Simulation summary

CdAl2SeS3 (P1, #1) | r2SCAN | energy above hull: 3 meV/atom | cohesive energy: 3.92 eV/atom | density: 3.44 g/cm³
magnesium cadmium telluride Mg2CdTe3 (Cc, #9), F substituting for Te, 4a position (0.37, 0.09, 0.12), optimal growth conditions for forming this defect | r2SCAN+rVV10 with HSE06 band edges | formation energy with Fermi level in mid gap: 1.71 eV